| crystal | symmetry | theory | Pb magnetic moment [μB] | Co magnetic moment [μB] |
|---|---|---|---|---|
| TlPbCo2Cl8 | R-3, no. 148 | r2SCAN+U+rVV10 | 0.06 | 2.60 |